Computed values

When cubic CaCu3Si4O12 (Im-3) is calculated with MACE-MPA-0 (machine-learned potential), the unit-cell volume is 349.8 Å³ and the number of formula units Z is 2. We ran r²SCAN on Ba2PtH4 (I4/mmm) and found that its unit-cell volume (14 atoms) is 244.4 Å³ and its volume per atom is 17.46 Å³. We ran r²SCAN+rVV10 on monoclinic AgMg3Cl8 (C2/m) and found that its unit-cell volume is 540.0 Å³ and its number of formula units Z is 2. We ran r²SCAN+rVV10 on orthorhombic RuNb2O7 (Pnna) and found that its unit-cell volume (40 atoms) is 460.0 Å³. When Ni2MnGa (Fm-3m) is calculated with r²SCAN+rVV10, the unit-cell volume is 189.8 Å³ and the number of atoms in the cell is 16. When tetragonal La2Cu4Ge3Si (P-4m2) is calculated with r²SCAN, the unit-cell volume is 178.2 Å³ and the number of formula units Z is 1. When rhombohedral Rb3YI6 (R-3) is calculated with r²SCAN, the unit-cell volume (hexagonal axes) is 1543 Å³, the number of formula units Z is 3 and the volume per atom is 51.42 Å³. We ran HSE06+D3(BJ) on trigonal ScSiTe3 (P-31m) and found that its unit-cell volume (10 atoms) is 282.5 Å³. We ran HSE06 on orthorhombic Au3Ag (Pmm2) and found that its unit-cell volume is 70.48 Å³, its number of atoms in the cell is 4 and its volume per atom is 17.62 Å³. When GaAs is calculated with PBEsol, at 300 K with vibrations, on the crystal relaxed again in that, the unit-cell volume (8 atoms) is 182.5 Å³ and the volume per atom is 22.81 Å³. We ran PBE on MgBe2F6 (C2) and found that its unit-cell volume (Z = 2) is 257.9 Å³. We ran PBE+D3(BJ) on trigonal AuSbPI (P3m1) and found that its unit-cell volume (8 atoms) is 220.6 Å³ and its volume per atom is 27.58 Å³.